First-principles data

DFT-PBEsol gives LuIn2 in P6/mmm a volume of the conventional unit cell (3 atoms) of 70.38 Å³.
r2SCAN+rVV10 gives SrP4 in P21/c a volume of the conventional unit cell (10 atoms) of 250.9 Å³.
MACE-MPA-0 (machine-learned potential) predicts that CNTi$_{2}$ in P4/mmm, No. 123 has a volume of the conventional unit cell of 39.37 Å³ and a number of formula units Z of 1.
PET-OMat-S+D3(BJ) (machine-learned potential) gives As$_{5}$BGa$_{4}$ in I$\bar{4}$m2, No. 119 a volume of the conventional unit cell of 417.6 Å³, a number of atoms in the cell of 20 and a volume per atom of 20.88 Å³.
r2SCAN0 gives Zr$_{15}$SnO$_{32}$ (zirconium tin oxide) in P1, No. 1 a volume of the conventional unit cell of 532.3 Å³ and a number of formula units Z of 1.
r2SCAN+rVV10 predicts that C$_{2}$H$_{8}$Br$_{2}$N$_{2}$Zn in Ima2, No. 46 has a volume of the conventional unit cell of 1336 Å³, a number of atoms in the cell of 120 and a volume per atom of 11.13 Å³.
DFT-PBEsol gives SnZrI$_{6}$ (tin zirconium iodide) in R$\bar{3}$, No. 148 a volume of the conventional unit cell (hexagonal axes) of 926.4 Å³, a number of formula units Z of 3 and a volume per atom of 38.60 Å³.
SevenNet-l3i5 (machine-learned potential) gives ZrTiPd$_{2}$Si$_{2}$ (zirconium titanium palladium silicide) in P$\bar{4}$m2, No. 115 a volume of the conventional unit cell of 108.2 Å³ and a number of formula units Z of 1.
r2SCAN+U gives Nd$_{2}$CoPtO$_{6}$ (neodymium cobalt platinum oxide) in P2$_{1}$/c, No. 14 a volume of the conventional unit cell of 246.2 Å³, a number of formula units Z of 2 and a volume per atom of 12.31 Å³.
DFT-PBEsol gives Y2Sc2O in P4/mmm a volume of the conventional unit cell (Z = 1) of 104.0 Å³.
DFT (LDA) gives PtPdSi2 in Pmn21 a volume of the conventional unit cell (Z = 2) of 116.4 Å³ and a volume per atom of 14.55 Å³.
DFT-r2SCAN gives cubic GeSe a volume of the conventional unit cell (Z = 4) of 176.2 Å³.